Simulation summary

Task: estimate the r2SCAN meta-GGA result for Pd₉Ag₂Sb (space group No. 123).
Answer: formation energy from the elements -0.2 eV per atom

Task: estimate the r²SCAN+rVV10 result for YSc2Te (space group Cmcm).
Answer: formation energy from the elements -0.8 eV per atom

Task: estimate the r²SCAN+U result for a random alloy of Zn0.75Ni0.25Cr2O4 (space group Fd-3m).
Answer: formation energy from the elements -2.2 eV per atom

Task: estimate the SevenNet-l3i5 (machine-learned potential) result for MgSc₂In (space group No. 225).
Answer: formation energy from the elements -0.3 eV per atom

Q: What does optB88-vdW give for Zr₂Hf₃Ir (space group No. 166) (remark: doubtful: it includes the strain energy of another functional's geometry)?
A: The formation energy from the elements is -0.4 eV per atom.

Task: estimate the DFT-LDA result for YRh₄Ge₆ (space group No. 121).
Answer: formation energy from the elements -0.6 eV per atom

Q: What does r²SCAN+rVV10 give for NaTlSr₂Cl₆ (space group No. 146)?
A: The formation energy from the elements is -2.4 eV per atom.

Task: estimate the r2SCAN meta-GGA result for Y₄NiAl₃ (space group No. 123).
Answer: formation energy from the elements -0.4 eV per atom

Task: estimate the r²SCAN+rVV10 result for Ga₂Te₃ (space group No. 9).
Answer: formation energy from the elements -0.4 eV per atom
In the lab, Ga2Te3 (F-43m) shows a formation enthalpy of -199 kJ/mol (298 K, calorimetry).

Q: What does r2SCAN meta-GGA give for SrAlSn (space group No. 187)?
A: The formation energy from the elements is -0.5 eV per atom.

Task: estimate the r²SCAN+rVV10 result for C₄H₁₂F₆N₂Si (space group No. 15).
Answer: formation energy from the elements -1.2 eV per atom

Task: estimate the r²SCAN+U result for CaFeSi2O6 (space group C2/c).
Answer: formation energy from the elements -2.9 eV per atom
Measurements on CaFeSi2O6 (C2/c) find a formation enthalpy of -2.944 eV/atom (hedenbergite).

Q: What does r2SCAN meta-GGA give for Y₂InSn (space group No. 11)?
A: The formation energy from the elements is -0.8 eV per atom.

Q: What does r2SCAN meta-GGA give for SiPN₃ (space group No. 4)?
A: The formation energy from the elements is -0.8 eV per atom.

Q: What does r2SCAN meta-GGA give for MgNi (space group No. 221)?
A: The formation energy from the elements is -0.1 eV per atom.

Task: estimate the r²SCAN+D3(BJ)+SOC result for InGa₄PAs₄ (space group No. 8) (remark: doubtful: it includes the strain energy of another functional's geometry).
Answer: formation energy from the elements -0.4 eV per atom

Q: What does r2SCAN meta-GGA give for Sc₃NiGa₃Ge₂ (space group No. 189)?
A: The formation energy from the elements is -0.7 eV per atom.

Q: What does r2SCAN meta-GGA give for Ba₂IrGa₆ (space group No. 164)?
A: The formation energy from the elements is -0.5 eV per atom.

Q: What does DFT (PBEsol) give for K₂ScTlI₆ (space group No. 146)?
A: The formation energy from the elements is -1.4 eV per atom.

Task: estimate the r²SCANh result for Mg₂Ga₂(CN₂)₅ (space group No. 2).
Answer: formation energy from the elements -0.3 eV per atom

Task: estimate the r2SCAN meta-GGA result for NaSbO₂ (space group No. 15).
Answer: formation energy from the elements -1.6 eV per atom

Q: What does vdW-DF3-opt1 give for Rb₂AgF₃ (space group No. 71)?
A: The formation energy from the elements is -2.2 eV per atom.

Task: estimate the r²SCAN+D3 result for LaAl (space group Cmcm).
Answer: formation energy from the elements -0.5 eV per atom

Q: What does DFT-LDA give for RbLi2BrCl2 (space group Immm)?
A: The formation energy from the elements is -2.0 eV per atom.

Task: estimate the DFT (PBEsol) result for Mn₂Ru₄SiGe (space group No. 123).
Answer: formation energy from the elements -0.4 eV per atom

Q: What does r2SCAN meta-GGA give for Sr₂PdAg (space group No. 11)?
A: The formation energy from the elements is -0.5 eV per atom.

Task: estimate the SCAN result for a nanosheet of Pt₃S₂Te₂Se₂ (remark: doubtful: it includes the strain energy of another functional's geometry).
Answer: formation energy from the elements -0.5 eV per atom

Task: estimate the PET-OMat-S (machine-learned potential) result for Ta8In (space group I4/mmm).
Answer: formation energy from the elements 0.0 eV per atom

Task: estimate the r2SCAN meta-GGA result for HfTa8Pt8AuAl9 (space group P31m).
Answer: formation energy from the elements -0.7 eV per atom

Q: What does r2SCAN meta-GGA give for LaPdGa (space group No. 189)?
A: The formation energy from the elements is -0.9 eV per atom.

Task: estimate the r2SCAN meta-GGA result for Lu₂Zr₂Cu₂O (space group No. 139).
Answer: formation energy from the elements -1.0 eV per atom

Q: What does r²SCAN0 give for Rb₂ZrF₆ (space group No. 164)?
A: The formation energy from the elements is -3.8 eV per atom.